DFT results

Crystal, Space group, System, Functional, Remark, Defect formation enthalpy with the Fermi energy at midgap [eV]
GaAl3N4, P-43m, "Fe on Ga's site, in the growth that favours it most", r2SCAN with HSE06 band edges, -, 1.42
Al4SiO8, C2/m, "interstitial H, in the growth that favours it most", r2SCAN with HSE06 band edges, -, 1.60
Na3OCl, Pm-3m, "Ce on Na's site, in the growth that favours it most", r2SCAN with HSE06 band edges, further charges may be stable, 0.89
sodalite-type Mg4P6N12S, -, "As on the S site (As_S), in the growth limit that most favours this defect", r2SCAN with HSE06 band edges, -, -0.56